First-principles data

- Nd-Cu-Sn compound NdCuSn (space group P63mc, #186): DFT (r2SCAN) (remark: metallic, and in good metals electrons carry most of the heat) Pugh ratio (K/G) 1.63, compressional wave velocity 4.23 km/s, transverse elastic wave velocity vt 2.46 km/s, average elastic wave velocity vm 2.73 km/s, Debye temperature 285 K, κ_min 0.63 W/(m K)
- Zr74B17Si9 metallic glass: DFT (r2SCAN) (remark: a learned potential made the glass) harmonic phonon specific heat at 100 K 0.199 J g⁻¹ K⁻¹, harmonic phonon specific heat at 150 K 0.252 J g⁻¹ K⁻¹, harmonic phonon specific heat at 200 K 0.282 J g⁻¹ K⁻¹, harmonic phonon specific heat at 250 K 0.301 J g⁻¹ K⁻¹, harmonic phonon specific heat at 300 K 0.313 J g⁻¹ K⁻¹, harmonic phonon specific heat at 400 K 0.326 J g⁻¹ K⁻¹
- BaZn2SnGe (barium zinc tin germanide) (space group I4mm, #107): DFT (r2SCAN) EFG Vzz (Ba) 4.26 ×10²¹ V/m², η of the EFG at Ba 0.00, modulus of the barium nuclear quadrupole coupling e²Qq/h 24.3 MHz, highest nuclear quadrupole resonance frequency of barium 12.2 MHz, EFG Vzz (Zn) -1.89 ×10²¹ V/m², η of the EFG at Zn 0.11
- Pa2ZnSi3 (protactinium zinc silicide) (space group P-6m2, #187): DFT (r2SCAN) EFG Vzz (Zn) -0.94 ×10²¹ V/m², η of the EFG at Zn 0.00, modulus of the zinc nuclear quadrupole coupling e²Qq/h 2.78 MHz, highest nuclear quadrupole resonance frequency of zinc 0.833 MHz